compound  space group  system  functional  near-Fermi-level density of states (DOS, window half-width ≈ 0.4 eV) [states/eV per atom]  near-EF spin polarization [%]  highest spin moment of any atom [Bohr magnetons]
Ta3VMn4Co8  Pm-3m  +1.5% biaxial strain in the (111) plane  rMS-RPBEl  0.508  64.40  3.515